First-principles data

Formula	Symmetry	Case	Functional	Result
RuCo5La12	No. 12	99Ru Mössbauer effect	r2SCAN+rVV10	isomer shift at Ru nuclei with respect to a metallic Ru absorber 0.42 mm/s; Ru quadrupole coupling constant -0.14 mm/s; EFG tensor eigenvalue Vzz for Ru -1.87 ×10²¹ V/m²; ηQ(Ru) 0.13
RuSrSi	No. 129	99Ru Mössbauer effect	DFT (r2SCAN)	isomer shift at Ru nuclei with respect to a metallic Ru absorber -0.34 mm/s; Ru quadrupole coupling constant 0.76 mm/s; EFG tensor eigenvalue Vzz for Ru 9.82 ×10²¹ V/m²; ηQ(Ru) 0.00
Rh3RuLa2Ge4	No. 115	99Ru Mössbauer effect	DFT (r2SCAN)	isomer shift at Ru nuclei with respect to a metallic Ru absorber -0.46 mm/s
RuCr2Se4	No. 2	99Ru Mössbauer effect	DFT (r2SCAN)	isomer shift at Ru nuclei with respect to a metallic Ru absorber -0.42 mm/s; Ru quadrupole coupling constant 0.56 mm/s; EFG tensor eigenvalue Vzz for Ru 7.27 ×10²¹ V/m²; ηQ(Ru) 0.37